Calculated properties

Compound  Space group  Method  Remark  Total magnetic moment per formula unit [μB]
NaHP2O6  Cc  r2SCAN  -  0.00
Cu4In2GaAlS8  P-4  r2SCAN  -  0.00
Au20Co18Ge3  P-3  r2SCAN  the magnetic order is undecided  32.24
MgSi23  Pm-3n  r2SCAN  -  0.00
Na2LiCuTe2  P-4m2  r2SCAN  -  0.00
Cd16Ge16AsN31  P1  r2SCANh  -  0.00
MnNi6Pt  Pmm2  LDA  another spin order may be lower  6.92
FeLa2MnO6  P4/mmm  PBE  another spin order may be lower  6.45
Mo3Pd25In4  Pm-3m  r2SCAN  -  0.00
rutile O2Ti  -  vdW-DF3-opt2  -  0.00
Mn3Fe2SiO8  R3m  r2SCAN+U  -  15.00
BrCLa2  R-3m  r2SCAN+rVV10  -  0.00
CrCuO2  R-3m  r2SCAN+U  -  0.00
Co3Rh  P-6m2  LAK  -  6.20
CdGaAsS  I212121  r2SCAN+rVV10  -  0.00
pseudocubic P4Si3  P-43m  r2SCAN+rVV10  -  0.00